formula & symmetry & method & unit cell volume (12 atoms) [Å³] \\
\hline
Mg3RuI8 & P2/m, #10 & HSE06+D3 & 368.5 \\